GGA-PBEsol gives CrCu3 [I4/mmm] a volume of the unit cell (Z = 2) of 95.79 Å³. GGA-PBE gives CdGe2SiS5 [No. 8] a conventional cell volume (Z = 2) of 374.0 Å³. SevenNet-l3i5 (machine-learned potential) predicts that HfTaB4 [No. 47] has a volume of the conventional unit cell of 57.58 Å³ and a number of atoms in the cell of 6. r2SCAN meta-GGA gives Hg3Zn5S5Se3 [No. 156] a unit-cell volume of 367.8 Å³ and a number of formula units Z of 1. r2SCAN meta-GGA gives Mo6C2AsP [No. 38] a unit cell volume (20 atoms) of 264.2 Å³. r2SCAN meta-GGA predicts that KReO4 [P21/m] has a unit-cell volume of 213.7 Å³ and a number of atoms in the cell of 12. r2SCAN meta-GGA gives ZrSi6 [No. 63] a conventional cell volume of 2678 Å³ and a number of formula units Z of 20. PET-OMat-S (machine-learned potential) gives Sc2MnFeO6 [No. 146] (remark: not the ground state) a unit cell volume (hexagonal axes) of 337.4 Å³, a number of formula units Z of 3 and a volume per atom of 11.25 Å³. GGA-PBEsol predicts that TiGe [No. 216] has a unit-cell volume of 192.2 Å³ and a number of atoms in the cell of 8. r2SCAN meta-GGA predicts that SnGe2 [P-3m1] has a unit cell volume of 161.2 Å³ and a number of formula units Z of 2. PET-OMat-S (machine-learned potential) predicts that Heusler MnPd2In has a volume of the unit cell (16 atoms) of 264.0 Å³ and a volume per atom of 16.50 Å³. GGA-PBEsol gives LiV3Au2H4 [P4/mmm] a unit cell volume of 94.80 Å³ and a number of formula units Z of 1. PET-OMat-S (machine-learned potential) gives TaV2C2Si [No. 156] a unit cell volume (Z = 2) of 137.2 Å³. DFT-LDA gives AlB3N4 [No. 44] a volume of the unit cell of 160.3 Å³ and a number of formula units Z of 2. PET-OMAD-S (machine-learned potential) predicts that BaAg2Se2 [No. 139] has a unit cell volume (Z = 2) of 238.9 Å³. LAK gives ScTaO4 [No. 115] a volume of the unit cell of 65.08 Å³ and a number of atoms in the cell of 6. HSE06 hybrid DFT gives Zr2TeSe3 [No. 8] a unit-cell volume of 270.4 Å³ and a number of formula units Z of 2. r2SCAN meta-GGA predicts that HfAg [No. 129] has a unit cell volume (Z = 2) of 76.92 Å³. r²SCAN+D3(BJ) gives C10H5Cl2NO2 [No. 2] a unit-cell volume of 448.2 Å³ and a number of atoms in the cell of 40. SCAN+rVV10 gives ZrAuZn2 [No. 225] a unit-cell volume (Z = 4) of 255.0 Å³. r2SCAN meta-GGA predicts that Sr2Mg(BO3)2 [C2/m] has a unit cell volume (22 atoms) of 248.4 Å³. r²SCAN+U predicts that Mn3In3HfSbO12 [No. 146] has a unit-cell volume (hexagonal axes) of 764.4 Å³ and a number of atoms in the cell of 60. r2SCAN meta-GGA predicts that BaMg2AgAl [No. 107] has a unit cell volume (Z = 2) of 271.0 Å³. HSE06 hybrid DFT predicts that Sr15CdSn16O48 [No. 121] has a volume of the unit cell of 2101 Å³, a number of formula units Z of 2 and a volume per atom of 13.13 Å³. r2SCAN meta-GGA predicts that Sr3SiN3 [No. 148] has a unit-cell volume (hexagonal axes) of 764.7 Å³, a number of formula units Z of 6 and a volume per atom of 18.21 Å³. r2SCAN meta-GGA predicts that K4PCl [No. 166] has a conventional cell volume (hexagonal axes, Z = 3) of 683.9 Å³. MACE-MPA-0 (machine-learned potential) predicts that Sb2AsSe [No. 12] (remark: doubtful: it relaxed to a cell whose proportions differ from the given one's by over 8%) has a volume of the unit cell (8 atoms) of 206.7 Å³ and a volume per atom of 25.84 Å³. r²SCAN+U predicts that Ca5Ti5Ge2F38 [No. 2] has a conventional cell volume (50 atoms) of 767.5 Å³. r2SCAN meta-GGA predicts that Nb4O9(O2) [No. 1] has a unit cell volume of 176.4 Å³, a number of atoms in the cell of 15 and a volume per atom of 11.76 Å³. vdW-DF-cx predicts that Ti2V2C3 [No. 139] has a volume of the conventional unit cell (Z = 2) of 147.9 Å³. r²SCAN+U predicts that TiTaO4 [Pc] has a volume of the conventional unit cell (12 atoms) of 135.5 Å³. r²SCAN+rVV10 gives CoSb2 [No. 140] a volume of the unit cell of 226.7 Å³, a number of atoms in the cell of 12 and a volume per atom of 18.89 Å³.